DFT results

- CsAgICl in Cmc2_1: r2SCAN+rVV10 calculated density 4.87 g/cm3, cohesive energy 2.94 eV atom⁻¹
- geikielite (MgTiO3) in R-3: r²SCAN calculated density 3.91 g/cm3, energy above the convex hull of competing phases -20 meV per atom, cohesive energy 6.22 eV atom⁻¹ [lab value: density 3.91 g/cm³ (single crystal, synthetic crystals, specific gravity)]